Computed values

crystal	space group	case	method	result
Hg1 S4 Sc2 (111)	Fd-3m, #227	slab: large	the study of adsorption in HSE06 (starting from r2SCAN+rVV10's structures)	HSE06 adsorption energy of CO -0.61 eV
Ba1 Pd1 Pt1 Sn1	R3m, #160	-	r²SCAN	ε″ (interband, 0.5 eV) 29; ε″ (interband, 0.75 eV) 13; ε″ (interband, 1 eV) 7.6; ε″ (interband, 1.25 eV) 6.4; ε″ (interband, 1.5 eV) 9.6; ε″ (interband, 2 eV) 8.7
Eu1 K3 O8 P2	P2_1/m, #11	-	r²SCAN	net magnetization 0.43 Bohr magnetons per atom
Ga2 S1 Se3 Zn1	P1, #1	-	r²SCAN	max. longitudinal piezo coefficient e 0.10 C/m2; longitudinal piezoelectric d constant maximised over direction 1.3 pC/N; largest shear piezoelectric modulus d 2.4 pC/N; magnitude of the hydrostatic piezoelectric strain constant 0.3 pC/N; maximum longitudinal piezoelectric voltage coefficient 16.0 mV m/N; largest squared electromechanical coupling coefficient for thickness vibration 0.1 %